titanium niobium nitride Ti₄NbN₅ (space group No. 87) by isotropic Eliashberg theory in r²SCAN → superconducting T_c within the isotropic approximation to Eliashberg theory 13.7 K
gallium aluminum nitride GaAl₄N₅ (space group No. 160), at a pressure of 4 GPa by DFT-PBEsol (remark: without LO-TO splitting) → highest optical phonon frequency at Γ 856 cm⁻¹
YCu₃(OH)₆Cl₃ (space group No. 164) by DFT-r2SCAN → shortest O–H bond length 0.98 angstrom, shortest Cu–O bond length 1.97 angstrom, shortest H–Cl bond length 2.34 angstrom, shortest Y–O bond length 2.36 angstrom
Li3ErAs2 (space group P-3m1) by DFT-r2SCAN → 5d-projected electron count per Er site in the occupied bands 2.0, 4s-projected electron count per As site in the occupied bands 1.6, arsenic 4s band centre (filled states only, valence band top at zero) -10.62 eV, 4p-projected electron count per As site in the occupied bands 4.5, arsenic 4p band centre (filled states only, valence band top at zero) -2.54 eV
francium lithium bismuth bromide Fr₂LiBiBr₆ (space group No. 225) by r²SCAN+rVV10 → calculated smallest direct band-gap energy E_g,dir 3.69 eV, bandgap calculated with spin–orbit coupling (SOC) 2.38 eV, calculated minimum direct band gap with spin-orbit coupling 2.59 eV
thallium tantalum sulfide Tl₃TaS₄ (space group No. 217), electron transport by HSE06 + SOC → S (300 K, doping 1e+18 cm⁻³) -494 μV/K, S (300 K, doping 1e+19 cm⁻³) -299 μV/K, S (300 K, doping 1e+20 cm⁻³) -126 μV/K, S (300 K, doping 1e+21 cm⁻³) -48 μV/K
actinium vanadium germanide AcVGe₃ (space group No. 194), double counting: fixed, bands: r2scan, kelvin: 600 by r²SCAN+DMFT at 600 K with a fixed double counting → magnetic-ion character at the poorer band edge in DMFT, set to 0 if gapless or if a wide band determines the gap 0.00 %
strontium ruthenium oxide SrRu₂O₆ (space group No. 193) by r²SCAN shifted to the HSE06 gap → calculated blueshift of the absorption onset from the bandgap 0.12 eV, energy at which direct absorption first reaches 10 per micrometre 2.78 eV, direct optical absorption coefficient α at λ = 589 nm 0.00 per μm, theoretical maximum power conversion efficiency of a 0.5 μm thick solar cell from direct absorption 12.3 %
SrCu₂SiSe₄ (space group No. 23) by HSE06 + SOC → undoped electrical conductivity over relaxation time at 600 K 8.1e-06 ×10¹⁸ per Ω m s, undoped electrical conductivity over relaxation time at 900 K 0.0010 ×10¹⁸ per Ω m s
La2GeO4Se (space group Pbcm) by r²SCAN shifted to the HSE06 gap → n (E ∥ a, λ = 589 nm) 2.32, refractive index along the b axis at 589 nm 2.26, n_c(589 nm) 2.28
hafnium zirconium manganese antimonide Hf₄ZrMnSb₂ (space group No. 140) by DFT-r2SCAN → mean Hf Bader volume 17.4 Å3, mean Zr Bader volume 17.8 Å3, mean Mn Bader volume 19.6 Å3, mean Sb Bader volume 29.9 Å3
lithium osmium hydride Li₄OsH₆ (space group No. 167), 300 K by DFT-r2SCAN → frequency ω at which the normalized cumulative κ_L of 100 nm grains reaches 50% 66 cm⁻¹, frequency ω at which the normalized cumulative κ_L of 100 nm grains reaches 90% 187 cm⁻¹
SrPdCd₂ intermetallic (space group No. 63) by DFT-r2SCAN → high-frequency edge of the phonon DOS 148 cm⁻¹, average phonon frequency ⟨ω⟩ 95 cm⁻¹, Debye temp. (from avg. phonon frequency) 183 K, maximum phonon gap 0 cm⁻¹, ZPVE 17.7 meV atom⁻¹, specific heat at constant volume at 298 K 0.234 J g⁻¹ K⁻¹
silver tin antimonide AgSn₂Sb (space group No. 166) by DFT-PBEsol → atomic volume 25 Å^3/atom
rock-salt magnesium monosulfide (space group No. 225), gap: G0W0, wavelength: 589, thickness: 500 by r²SCAN with independent particles and G0W0's gap → spread in the absorption edge across light polarizations 0.00 eV, α(589 nm) 0.00 per μm, photovoltaic efficiency limit for an absorber thickness of 500 nm 0.0 %, high-frequency dielectric constant ε_∞ in the independent-particle approximation 4.66, V_d 30.7 [experiment: electronic permittivity 5.11 (rock-salt)]
scandium tin nitride Sc₂SnN (space group No. 166) by DFT-r2SCAN → lightness in the CIE L*a*b* color space 77, redness (a*) -1, CIE b* 6, C* 6
Gd3GaO (space group Pm-3m) by DFT-PBEsol (remark: not the ground state) → formation energy per atom -1.5 eV/atom
Mg₂Au₃Al intermetallic (space group No. 65) by DFT-r2SCAN → DOS at the Fermi level 0.26 per eV per atom
rucklidgeite (PbBi₂Te₄), hole transport by r²SCAN + SOC (remark: The undoped crystal's own electrons and holes change the coefficient by 10 μV/K or more up to 10¹⁹ per cm³ at 300 K, up to 10²⁰ at 600 K and up to 10²⁰ at 900 K, and the second set's often at heavier doping and lower temperature too. Those values hang on the gap, and on giving electrons and holes the same relaxation time. r2SCAN usually makes a gap too narrow. HSE06 gives these bands a gap of 0.11 eV) → S (900 K, doping 1e+18 cm⁻³) 46 μV/K, S (900 K, doping 1e+19 cm⁻³) 71 μV/K, S (900 K, doping 1e+20 cm⁻³) 186 μV/K
C16H14 (space group P21) by r²SCAN+rVV10 → electron effective mass m* 2.80 m_0
In2PdNi (space group P4/mmm) by PET-OMat-S (machine-learned potential) → incompressibility 110 GPa
Sc₄SiTeSe₂ (space group No. 10) by DFT-r2SCAN → C_abs/V of a small sphere in water (400–700 nm) 18 μm²/μm³, C_abs/V of a small sphere in water (700–1350 nm) 10 μm²/μm³
AgIn₄Ga intermetallic (space group No. 140) by DFT-r2SCAN → DOS at the Fermi level 0.37 per eV per atom
Y₄BiTeSe₂ (space group No. 10) by r²SCAN+rVV10 → reflectivity at 450 nm 28 %, reflectivity at 550 nm 27 %, reflectivity at 633 nm 34 %, reflectivity at 650 nm 35 %
La₃SbTe₂ (space group No. 164) by r²SCAN+rVV10 → real part of the dielectric constant at a wavelength of 633 nm 6.0, imaginary relative permittivity (2nk) at 633 nm 4.7
AgZrPO₅ (space group No. 15) by HSE06+BSE → binding energy E_bind of the lowest momentum-direct exciton 0.927 eV, lowest dipole-allowed exciton energy 3.769 eV, refractive index at λ = 589 nm from the Bethe–Salpeter equation 1.958
calcium zinc oxide Ca₃ZnO (space group No. 221) by DFT-r2SCAN → atomic volume 22 Å^3/atom
Ti₅TaCo₄ intermetallic (space group No. 123) by DFT-r2SCAN → atomic volume 14 Å^3/atom
C₁₄H₃₂B₂MnO₁₈ (space group No. 2) by r²SCAN+rVV10 → formation energy per atom -0.8 eV/atom
Fe₄Ir₃Ga intermetallic (space group No. 187) by DFT-r2SCAN → atomic volume 13 Å^3/atom
MgMn₄S₃Se₂ (space group No. 160), constrained to the MgCd₄S₃Se₂ lattice by DFT-HSE06 → calculated band-gap energy 1.7 eV
amorphous Y₂O₃, fluorine incorporated on the oxygen site, site average by DFT-r2SCAN (remark: the same calculation in HSE06 failed its lab check; a learned potential made the glass) → E(+/0) - E_VBM 3.76 eV, E(0/-) - E_VBM 3.92 eV, E(+/-) - E_VBM 3.84 eV